First-principles data

HSE06 with spin–orbit coupling predicts that BaAg2SnTeS3 (P1) has a undoped Seebeck coefficient with scattering by density of states (900 K) of -46 μV/K.
DFT-r2SCAN predicts that VNi<sub>12</sub>Sn<sub>3</sub> (P4/mmm, No. 123) has a colour CIELAB (L*) of 85, a colour CIELAB (a*) of -1, a colour CIELAB (b*) of 7 and a colour CIELAB (C*) of 7.
DFT-r2SCAN gives Cu<sub>2</sub>Cr<sub>3</sub>NbS<sub>8</sub> (C2, No. 5) (remark: has imaginary modes) a most imaginary phonon frequency of -67 cm-1.
DFT-r2SCAN predicts that Ba3Nb2O7 (I4/mmm) has a plasma frequency of 3.31 eV, a rms Fermi velocity of 5.29 ×10⁵ m/s, a resistivity times mean free path of 24.4 ×10⁻¹⁶ Ω m², a lowest plasma frequency of 0.94 eV, a highest plasma frequency of 3.99 eV and a resistivity times mean free path along best axis of 16.8 ×10⁻¹⁶ Ω m².
DFT-r2SCAN predicts that GdNi<sub>5</sub>Si<sub>3</sub> (Pnma, No. 62) has a mean Bader basin volume (Gd) of 15.5 Å³, a mean Bader basin volume (Ni) of 12.4 Å³ and a mean Bader basin volume (Si) of 12.8 Å³.
DFT-HSE06 gives Mg2Al3InSe8 (R-3m) an energy of formation of -1.03 eV/atom.
PET-OMat-S+D3(BJ) (machine-learned potential) gives InGaTe<sub>2</sub> (P3m1, No. 156) a lowest optical phonon at the zone centre (negative if imaginary) of 19.84 cm⁻¹.
DFT-r2SCAN gives Nb<sub>2</sub>Ni<sub>12</sub>P<sub>7</sub> (P-6, No. 174) an interband ε2 (3 eV) of 15 and an interband ε2 (5 eV) of 7.5.
DFT-r2SCAN gives Al<sub>7</sub>C<sub>3</sub>N<sub>3</sub> (P6<sub>3</sub>mc, No. 186) (at 600 K) a frequency below which heat is carried (50%) of 163 cm-1 and a frequency below which heat is carried (90%) of 365 cm-1.
WC predicts that SrCuAg (P-6m2, No. 187) (remark: doubtful) has a mean Fermi velocity of 6.720 10⁵ m/s.
r2SCAN+rVV10 predicts that Ni11Ge2Te4 (P4mm) has a volume of 15.1 Å³/atom.
DFT-r2SCAN predicts that ScHf2TiP4 (P2/m) has an elastic constant (C44) of 111 GPa, an elastic constant (C55) of 111 GPa, an elastic constant (C66) of 84.7 GPa, an elastic constant (C15) of -35.3 GPa, an elastic constant (C25) of 35.5 GPa and an elastic constant (C35) of -1.1 GPa.
DFT-r2SCAN gives Zr<sub>5</sub>GaSi<sub>3</sub> (P6<sub>3</sub>/mcm, No. 193) an interband ε2 (0.5 eV) of 53, an interband ε2 (0.75 eV) of 32, an interband ε2 (1 eV) of 25, an interband ε2 (1.25 eV) of 21, an interband ε2 (1.5 eV) of 20 and an interband ε2 (2 eV) of 19.
DFT-r2SCAN gives HfZrFe2 (Fm-3m) (remark: metallic, and in good metals electrons carry most of the heat) a bulk over shear modulus of 1.97, a longitudinal sound speed of 4.82 km/s, a transverse sound speed of 2.65 km/s, a mean sound speed of 2.96 km/s, a Debye temperature of 351 K and a minimum lattice thermal conductivity of 0.90 W/(m K).
r2SCAN+rVV10 predicts that a Ni-on-Pt substitution (NiPt) (site 3 of 4) in Pt<sub>9</sub>Pd<sub>2</sub>Au (P4/mmm, No. 123) (1 in 36) (remark: doubtful: it includes the strain energy of another functional's geometry) has a substitution energy of -0.05 eV.
HSE06 with spin–orbit coupling gives In0.0625Al0.9375P/In0.375Al0.25Ga0.375P on AlP0.875Sb0.125(001) an electron barrier from the first layer into the second of 0.425 eV, a hole barrier from the first layer into the second of -0.392 eV, a calculated first layer's gap of 2.117 eV and a calculated second layer's gap of 2.150 eV.
DFT-r2SCAN predicts that LaHg<sub>3</sub> (P6<sub>3</sub>/mmc, No. 194) has a wavelength (dip in reflectance) of 490 nm and a reflectance (dip in reflectance) of 42 %.
DFT-r2SCAN gives CaZnSi<sub>2</sub>O<sub>6</sub> (C2/c, No. 15) an electron density of states mass of 0.50 m_e, an effective density of conduction states at 300 K of 8.8e+18 per cm³, a distance to the next conduction band of 2.33 eV, a hole mass of 7.1 m_e, a hole density of states mass of 7.0 m_e and an effective density of valence states at 300 K of 4.7e+20 per cm³.
DFT-r2SCAN gives SrGeO<sub>3</sub> (P2<sub>1</sub>2<sub>1</sub>2<sub>1</sub>, No. 19) a static permittivity of 10.1. In the lab, SrGeO3 (perovskite, Pm-3m) shows a static permittivity of 100 (approximate, powder compact, capacitance at 100 kHz, decompressed high-pressure phase, far-IR reflectivity and capacitance).
DFT-PBEsol gives Mg<sub>2</sub>HgZnTe<sub>4</sub> (Pmm2, No. 25) (-0.8% biaxial strain in the (100) plane) a lowest optical phonon at the zone centre (negative if imaginary) of 24.16 cm⁻¹.
DFT-PBEsol gives InSiCN (P3m1, No. 156) a mean electron mass of 0.22 m_e.
r2SCAN+rVV10 predicts that the Ti-ended Ti<sub>2</sub>AlN (0001)/K (110) interface has a work of separation of 1.16 J/m², a work of adhesion (at most twice the metal's surface energy) of 0.265 J/m², a contact angle of 0 degrees and a spacing of 3.24 Å.
r2SCAN+rVV10 predicts that SrCaCdP<sub>2</sub> (Cmc2<sub>1</sub>, No. 36) has an isochoric specific heat at 298 K of 0.386 J/(g K).
r2SCAN+rVV10 predicts that the AgGaTeS (101) surface (I2<sub>1</sub>2<sub>1</sub>2<sub>1</sub>, No. 24) (outermost layer Ag, subsurface S, from the bulk band edges) has a surface electron affinity of 4.42 eV.
SevenNet-l3i5 (machine-learned potential) gives SrCu (R-3m, No. 166) (remark: without LO-TO splitting) a top optical phonon of 203 cm-1.
DFT-r2SCAN gives NiAlSn (F-43m, No. 216) a states at the Fermi level per eV per atom of its element (Ni 3d) of 0.25, a states at the Fermi level per eV per atom of its element (Al 3p) of 0.23, a states at the Fermi level per eV per atom of its element (Sn 5s) of 0.032 and a states at the Fermi level per eV per atom of its element (Sn 5p) of 0.35.
DFT-HSE06 gives CsKMoOF<sub>5</sub> (Imm2, No. 44) (+2% biaxial strain in the (010) plane, other dimensions held) a net moment of 0.11 μB/atom.
r2SCAN with HSE06 band edges predicts that the O self-interstitial (O<sub>i</sub>) in hexagonal delafossite YCuO<sub>2</sub> (remark: further charges may be stable) has a zero phonon line (electron capture at charge 0) of 2.18 eV, a relaxation energy (electron capture at charge 0) of 0.55 eV, a mean phonon energy (electron capture at charge 0) of 44 meV, a lower bound on the Huang Rhys factor (electron capture at charge 0) of 12.5, a classical barrier to nonradiative capture (electron capture at charge 0) of 1.21 eV and an emission peak if radiative (electron capture at charge 0) of 1.63 eV.
DFT-r2SCAN predicts that TiTaRhPt (I-4m2) has a field gradient's asymmetry (Rh) of 0.00.
r2SCAN with HSE06 band edges gives Sn on In's site in CuZn3InS5 (P1) (site 1a at 1.0 0.6 0.2) an emission width at 300 K (hole capture at charge 0) of 0.42 eV.
DFT-r2SCAN gives Y<sub>3</sub>Au<sub>2</sub>Zn<sub>4</sub> (C2/m, No. 12) an energy of formation of -0.63 eV/atom.
DFT-r2SCAN predicts that AgF<sub>3</sub> (P6<sub>1</sub>22, No. 178) has a field gradient Vzz (Ag) of -25.3 ×10²¹ V/m² and a field gradient's asymmetry (Ag) of 0.01.